r2SCAN run on Ba2TcO4 (I4/mmm) finished: ΔE to next VB (same spin) = 0.25 eV
r2SCAN run on Ag2 F6 Ru1 (C2/m, No. 12) finished: ΔE to next VB (same spin) = 0.58 eV
r2SCAN run on Na₄FeO₄ (sodium ferrate(IV)) (P1̄, No. 2) finished: ΔE to next VB (same spin) = 0.06 eV
r2SCAN run on BaAgW2O8 (P-1) finished: ΔE to next VB (same spin) = 0.97 eV
r²SCAN+rVV10 run on Am1 Br6 Li2 (P3̄1m, No. 162) finished: ΔE to next VB (same spin) = 0.28 eV
r²SCAN+U run on holmium orthoferrite (HoFeO₃) finished: ΔE to next VB (same spin) = 0.00 eV
r²SCAN+U run on Ge1 Ni1 O4 Zn1 (Cmcm, No. 63) finished: ΔE to next VB (same spin) = 0.10 eV
r²SCAN+U run on Ce1 Cl6 Cs2 Rb1 (Fm3̄m, No. 225) finished: ΔE to next VB (same spin) = 2.46 eV, absolute VBM↑–VBM↓ separation = 2.47 eV
r²SCAN+rVV10 run on Bi4 Mn1 Se7 (Cm, No. 8) finished: ΔE to next VB (same spin) = 0.13 eV
r2SCAN run on Rb1 S4 Ti1 V1 (Cm, No. 8) finished: ΔE to next VB (same spin) = 0.02 eV
r2SCAN run on Cu2ZnB2O6 (P21/c) finished: ΔE to next VB (same spin) = 0.00 eV
r2SCAN run on Cs2KRuO4 (I-4) finished: ΔE to next VB (same spin) = 0.08 eV